Calculated properties

r2SCAN+rVV10 run on SrBiSb (Cmcm, no. 63) finished: main component Vzz of the EFG tensor at Sr = 1.44 ×10²¹ V/m², strontium electric field gradient (EFG) asymmetry parameter = 0.47, unsigned quadrupole coupling constant (QCC) of Sr = 10.6 MHz, highest nuclear quadrupole resonance frequency of strontium = 1.74 MHz, main component Vzz of the EFG tensor at Bi = -80.7 ×10²¹ V/m², bismuth electric field gradient (EFG) asymmetry parameter = 0.07
DFT-r2SCAN run on LiPtGa2 (Fm-3m) finished: interband part of Im ε(ω) at a photon energy of 3 eV = 11, interband part of Im ε(ω) at a photon energy of 5 eV = 6.1
r2SCAN+U+rVV10 run on CuV2F12 (P-1) finished: cell volume per atom = 12.0 Å3/atom
r2SCAN+rVV10 run on amorphous Se56Ge22Sb22 (remark: a learned potential made the glass) finished: harmonic vibrational heat capacity per unit mass at 500 K = 0.282 J g⁻¹ K⁻¹, harmonic vibrational heat capacity per unit mass at 600 K = 0.283 J g⁻¹ K⁻¹
r2SCAN+U run on Na3Fe2SbO6 (C2/m) finished: mean Fe spin magnetic moment including the spin polarization it induces = 4 Bohr magnetons
DFT-r2SCAN run on Sr4IrAu (P4/mmm, no. 123) finished: PDOS(EF) of strontium 4d orbitals per eV per atom of Sr = 0.12, PDOS(EF) of iridium 5d orbitals per eV per atom of Ir = 0.058, PDOS(EF) of gold 5d orbitals per eV per atom of Au = 0.006
r2SCAN+rVV10 run on CuSnSb2 (I-42d, no. 122) finished: R(450 nm) = 39 %, R(550 nm) = 35 %, R(633 nm) = 32 %, R(650 nm) = 33 %
r2SCAN+U+rVV10 run on NiBr2 (R-3m, no. 166), calculated at 600 K finished: 50% thermal conductivity accumulation frequency = 69 cm-1, 90% thermal conductivity accumulation frequency = 113 cm-1
DFT-r2SCAN run on Fe2CuGa (I4/mmm, no. 139) finished: site-resolved magnetic moment (Fe) = 2.71 Bohr magnetons, site-resolved magnetic moment (Ga) = -0.10 Bohr magnetons
DFT-r2SCAN run on YBiF6 (Fm-3m, no. 225) finished: main component Vzz of the EFG tensor at Y = 0.00 ×10²¹ V/m², main component Vzz of the EFG tensor at Bi = 0.00 ×10²¹ V/m², main component Vzz of the EFG tensor at F = 6.37 ×10²¹ V/m², fluorine electric field gradient (EFG) asymmetry parameter = 0.00
DFT-r2SCAN run on La4MgAg (P4/mmm, no. 123) finished: main component Vzz of the EFG tensor at Mg = -0.16 ×10²¹ V/m², magnesium electric field gradient (EFG) asymmetry parameter = 0.00, unsigned quadrupole coupling constant (QCC) of Mg = 0.747 MHz, highest nuclear quadrupole resonance frequency of magnesium = 0.224 MHz, main component Vzz of the EFG tensor at Ag = -4.90 ×10²¹ V/m², silver electric field gradient (EFG) asymmetry parameter = 0.00
r2SCAN+rVV10 run on body-centered tetragonal In(101) on a hexagonal C(0001) substrate, coincidence cell 2 finished: work of separation = 0.345 J m-2, d_min (film–substrate) = 3.61 Å, contact potential difference Φ(In) − Φ(C) = -0.333 eV
PBE0 run on HfZrO4 (Pc), vacancy of Hf next to interstitial H, an ordered alloy (remark: the host may rearrange around v_Hf–H_i(0)) finished: (0/−) level relative to the valence band maximum = 2.02 eV
DFT-r2SCAN run on TiBiS2 (P-6m2) finished: lowest optical phonon frequency at Γ (imaginary shown as negative) = 46.50 cm-1
DFT-r2SCAN run on KCaWReO8 (I-4, no. 82) finished: density = 5.48 g cm⁻³, E_compound − E_competing phases = 23 meV per atom, cohesive energy per atom = 5.87 eV atom⁻¹
DFT-r2SCAN run on Co2RuGa3 (P4/mmm) finished: interband part of Im ε(ω) at a photon energy of 0.5 eV = 52, interband part of Im ε(ω) at a photon energy of 0.75 eV = 38, interband part of Im ε(ω) at a photon energy of 1 eV = 30, interband part of Im ε(ω) at a photon energy of 1.25 eV = 24, interband part of Im ε(ω) at a photon energy of 1.5 eV = 21, interband part of Im ε(ω) at a photon energy of 2 eV = 17